According to DFT-r2SCAN, Al4Au3Ac2Ge (P-4m2) has a states at the Fermi level per eV per atom of its element (Ac 6d) of 0.59, a states at the Fermi level per eV per atom of its element (Ac 5f) of 0.098, a states at the Fermi level per eV per atom of its element (Au 5d) of 0.074, a states at the Fermi level per eV per atom of its element (Al 3p) of 0.31, a states at the Fermi level per eV per atom of its element (Ge 4s) of 0.047 and a states at the Fermi level per eV per atom of its element (Ge 4p) of 0.22.
According to DFT-r2SCAN, SnZnAu2 (Pmmn) has a states at the Fermi level per eV per atom of its element (Au 5d) of 0.084, a states at the Fermi level per eV per atom of its element (Zn 3d) of 0.006, a states at the Fermi level per eV per atom of its element (Sn 5s) of 0.074 and a states at the Fermi level per eV per atom of its element (Sn 5p) of 0.53.